Calculated properties

| compound | space group | functional | wavelength of the reflectance dip [nm] | reflectivity at the dip [%] |
|---|---|---|---|---|
| LiSr2Pt4Si3 | P-4m2 | r²SCAN | 400 | 36 |
| Y₂AlSnC | P4/mmm, tetragonal | r²SCAN | 410 | 46 |
| TaPd₂Au | Pmmm, orthorhombic | r²SCAN | 700 | 49 |
| Zr₂Ru₅AlB₂ | P4/mbm, tetragonal | r²SCAN | 740 | 44 |
| TiNiBi | Pmma | r²SCAN+rVV10 | 560 | 51 |
| Sr₂PtAl₃ | P6₃/mmc, hexagonal | r²SCAN | 640 | 48 |
| Sc5Pd6Zn | Immm | r²SCAN | 410 | 27 |
| Hf₂IrCu | Fm3̄m, cubic | r²SCAN | 420 | 28 |
| Nb₁₂Al₃Sn | Pmmm, orthorhombic | r²SCAN | 480 | 53 |
| Al8BC5 | R-3m | r²SCAN | 670 | 11 |
| TiTaAu | P4/nmm, tetragonal | r²SCAN | 700 | 52 |
| Ag₂HgGeTe₂S₂ | Fmm2, orthorhombic | r²SCAN+rVV10 | 390 | 28 |
| LaY₃Ag₄ | P4/mmm, tetragonal | r²SCAN | 500 | 36 |
| AgZnAl₄ | C2/m, monoclinic | r²SCAN | 720 | 80 |
| TiZnSn | Amm2, orthorhombic | r²SCAN | 440 | 47 |
| MgRuCuZn | Pmmm, orthorhombic | r²SCAN | 410 | 48 |